First-principles data

MgCrSi4O10 (No. 130) | LDA+U (remark: other calculations of this phase find no net moment) | magnetic moment: 4.0 μB per formula unit